DFT results

We ran r2SCAN+rVV10 on AsS in P212121 and found that its nearest neighbours (As–S) is 2.23 Å.

We ran r2SCAN+rVV10 shifted to the HSE06 gap on KLiPbCl4 in P21/m and found that its onset of direct absorption at 1 per μm is 5.02 eV, its calculated onset above band gap is 0.12 eV, its onset of direct absorption at 10 per μm is 5.15 eV, its direct absorption at 589 nm is 0.00 per μm and its efficiency of an ideal solar cell 0.5 μm thick by direct absorption is 0.0 %.